Calculated properties

LuGeTe3 (P-31m); rVV10; calculated smallest direct gap 0.867 eV
ZrW2TiC4 (#12), (001) biaxial strain, ε = +2.4%; DFT-r2SCAN; density of states within about 0.2 eV of the Fermi energy 0.320 states/eV per atom; E_strain 23.19 meV atom⁻¹; mean in-plane stress σ∥ (positive = tensile) 13.46 GPa
LaCuS2 (#14), substitutional Cl impurity at the S site (Cl_S), 4e site (0.42, 0.12, 0.72); r2SCAN with HSE06 band edges (remark: further charges may be stable); (1-/1+) transition level above the valence band 2.09 eV; (1-/1+) transition level below the conduction band 0.11 eV
CoSb2F12 (#2); r2SCAN+U+rVV10; electron effective mass parallel to the layers 0.75 m_e; conduction-band density-of-states effective mass 0.75 m_e; effective DOS Nc (T = 300 K) 1.6e+19 cm⁻³; energy separation to the next conduction band of the same spin 0.32 eV; hole mass mh along the layers 39 m_e; hole density-of-states effective mass 23 m_e
BaY2CuO5 (#62); BLYP (remark: in its own antiferromagnetic order); net magnetic moment μ 0.00 μ_B/atom
Sr2InOsO6 (P21/c), at 600 K; DFT-r2SCAN; a-axis lattice thermal conductivity of a single 100 nm grain 2.0 W/mK; intragrain lattice thermal conductivity along b for a grain size of 100 nm 1.9 W/mK; grain-interior phonon thermal conductivity parallel to c at 100 nm grain size 2.0 W/mK
(10-11)-oriented Ti5Si3 contact on (001)-oriented silicon, with sulfur substituted for silicon at the interface, 2D concentration of 1.69×10¹⁴ atoms per cm²; DFT-HSE06 (remark: another sort of site lies lower; a lone dopant may differ; an idealized interface; the same calculation in r2SCAN failed its lab check); electron Schottky barrier height 0.22 eV; φB,p 0.93 eV
Al(100) [Fm-3m] deposited on SrHfO3(001) [Pnma], coincidence cell 4; r2SCAN+rVV10 with HSE06 band edges (remark: this method failed a lab check: a barrier's change between two metals on one substrate); φBn 0.922 eV; φBp 4.82 eV
CuCr4VS8 (#156); DFT-r2SCAN; modulus of rigidity 51 GPa; Young's modulus E 126 GPa
PdPtZn2 (#225); DFT-r2SCAN; plasma frequency ωp 7.17 eV; RMS Fermi velocity 8.89 ×10⁵ m/s; interconnect figure of merit ρλ 9.32 ×10⁻¹⁶ Ω m²
C10H8CuN2O6PV (P-1); r2SCAN+rVV10 shifted to the HSE06 gap; energy at which direct absorption first reaches 1 per micrometre 3.74 eV; calculated absorption threshold measured from the band-gap energy 0.00 eV; energy at which direct absorption first reaches 10 per micrometre 4.62 eV; direct contribution to the absorption coefficient at 589 nm 0.00 per μm; ideal solar cell efficiency for a 0.5 μm thick absorber with direct absorption only 0.2 %
Hg4TeS3 (#31), conduction electrons; r2SCAN+SOC (remark: The undoped crystal's own electrons and holes change the coefficient by 10 μV/K or more up to 10¹⁸ per cm³ at 300 K, up to 10¹⁹ at 600 K and up to 10¹⁹ at 900 K, and the second set's often at heavier doping and lower temperature too. Those values hang on the gap, and on giving electrons and holes the same relaxation time. r2SCAN usually makes a gap too narrow); thermopower at 900 K for a doping level of 1e+18 cm⁻³ -69 μV/K; thermopower at 900 K for a doping level of 1e+19 cm⁻³ -81 μV/K
Tl4CrSe4 (#12); r2SCAN+rVV10; saturation magnetisation μ_0M_s 0.13 T; spin polarisation at the Fermi level 32 %
LiScBr4 (P2/m); r2SCAN+rVV10; formation energy per atom -1.87 eV atom⁻¹
Ca3WN4 (#31); DFT-HSE06; calculated energy band gap 3.87 eV
Rb2MnP2S6 (#14); r2SCAN+rVV10; conduction-band density-of-states effective mass 4.8 m_e; effective DOS Nc (T = 300 K) 2.6e+20 cm⁻³; energy separation to the next conduction band of the same spin 0.00 eV; hole eff. mass 18 m_e; hole density-of-states effective mass 13 m_e; effective density of states for holes at T = 300 K 1.1e+21 cm⁻³